Computed values

r2SCAN+rVV10 with HSE06 band edges gives beryllium replacing aluminum in AgMg₂AlTe₄ in I4̄2m (under the most favorable growth conditions for the defect) a formation energy with the Fermi level at midgap of 0.18 eV. r2SCAN, of the electrons alone, at long wavelengths gives Ba₃Lu₂In₂O₉ in R32 a birefringence Δn of 0.039 and a refractive index (RI) of 2.051. r²SCAN gives AcCdSi in Imma a worst-axis resistivity scaling figure of merit ρ_0 × λ of 35.6 ×10⁻¹⁶ Ω m². r²SCAN gives Yb2OS2 in P21/c a principal EFG component V_zz at the O site of -1.22 ×10²¹ V/m², an EFG asymmetry (O) of 0.70, a magnitude of the O quadrupole coupling constant of 0.752 MHz and a highest O NQR frequency of 0.209 MHz. r²SCAN gives YCo2Ga3 in P6/mmm a lightness (L*) of 74, an a* value of 8, a CIELAB b* of 6 and a CIELAB chroma C* of 10. r²SCAN predicts that La₃CuO₂S₃ in Pnma (T/K = 600) has an a-axis lattice thermal conductivity of 1.4 W/m-K, a lattice contribution to the b-axis thermal conductivity of 2.2 W/m-K and a κ_L along c of 1.1 W/m-K. PBEsol gives InAl4NAs4 in R3m a heat of formation of -0.3 eV/atom. r2SCAN+rVV10 with HSE06 band edges predicts that a silver vacancy in AgMgGaSe₃ in Cm (under the most favorable growth conditions for the defect) (remark: further charges may be stable) has a defect formation energy of the +1 charge state for E_F at the valence band edge of 1.23 eV, a defect formation energy of the 0 charge state for E_F at the valence band edge of 0.63 eV and a defect formation energy of the -1 charge state for E_F at the valence band edge of 0.84 eV. HSE06 predicts that a germanium self-interstitial in K2NiF4-type dicalcium germanate has a double acceptor level (2−/1−) above E_v of 4.03 eV and a double acceptor level (2−/1−) below E_c of 1.05 eV. r²SCAN predicts that RuIrZnGa in F4̄3m has a slope of ln(magnetic moment) vs. ln(volume) of 15.3 and a bulk modulus B of 228 GPa. r²SCAN gives Mg₂WIr₅B₂ in P4/mbm a 5d-projected electron count per W site in the occupied bands of 4.9, a W 5d-band center vs. E_F (occupied states) of -3.74 eV, a 5d-projected electron count per Ir site in the occupied bands of 8.0, an Ir 5d-band center vs. E_F (occupied states) of -3.81 eV, a 2p-projected electron count per B site in the occupied bands of 2.7 and a B 2p-band center vs. E_F (occupied states) of -5.68 eV. r2SCAN+rVV10 gives La₆Al₂SiSe₁₄ in P3 a heat of formation of -1.9 eV/atom.